r2SCAN+U gives triclinic cobalt aluminum tungsten oxide CoAlW2O8 (P-1, #2) a normalized volume derivative of the magnetic moment, (V/M)(dM/dV) of 0.26 and a bulk modulus of 190 GPa. r²SCAN gives hexagonal BaYSi4N7 (P63mc, #186) (T/K = 600) a κ_lat of 5.1 W m-1 K-1, a monoisotopic lattice thermal conductivity of 5.2 W m-1 K-1, a κ_lat (grain size 100 nm) of 3.5 W m-1 K-1, a thermal diffusivity of the lattice of 1.7 mm²/s, a ρc_v of 2.97 MJ/(m³ K) and an anharmonic phonon linewidth as a percentage of phonon frequency (weighted by heat capacity) of 1.6. HSE predicts that the (110) surface of tetragonal magnesium indium tin arsenide MgIn2SnAs4 (I-42m, #121) (outermost layer MgSnAs2, subsurface In2As2, from the bulk band edges) has a conduction band minimum below the vacuum level of 4.43 eV. r²SCAN predicts that YHf3Pd12 (P4/mmm) has a ⟨q_Bader⟩(Y) of 1.72 e, a ⟨q_Bader⟩(Hf) of 1.84 e and a ⟨q_Bader⟩(Pd) of -0.60 e. r2SCAN+rVV10 predicts that a film of CuTe(001) on monoclinic Ga2O3(100) has a shortest nearest-neighbor distance across the interface of 3.43 Å and an interfacial dipole shift of -0.289 eV. GGA-PBEsol gives the (010) surface of orthorhombic SrPtZn intermetallic (Pnma, #62) (4.4-Å-thick slab) a workfunction of 2.67 eV. r2SCAN+rVV10 predicts that hexagonal KCdSeF (P63mc, #186) has an electron effective mass m* of 0.23 m₀. r²SCAN predicts that orthorhombic sodium mercury fluoride NaHg2F5 (Cmcm, #63) has a mean Bader atomic volume of sodium of 8.5 Å3, a mean Bader atomic volume of mercury of 19.7 Å3 and a mean Bader atomic volume of fluorine of 15.9 Å3.